According to r²SCAN, Ba6PtAu2 in P21/c has a states at the Fermi level of 0.75 per eV per atom. According to r²SCAN, YAu4Sn2 in R-3m has a reflectance (450 nm) of 47 %, a reflectance (550 nm) of 68 %, a reflectance (633 nm) of 76 % and a reflectance (650 nm) of 77 %. According to r²SCAN, a neutral B monovacancy in Ca3La3(BO3)5 in P63mc (2a site (0, 0, 0.49), B-rich conditions) has a defect formation energy of 8.56 eV. According to r²SCAN, orthorhombic PbBi2Nb2O9 (absolute temperature 300 K) has a frequency below which heat is carried in 100 nm grains (50%) of 128 cm-1 and a frequency below which heat is carried in 100 nm grains (90%) of 525 cm-1.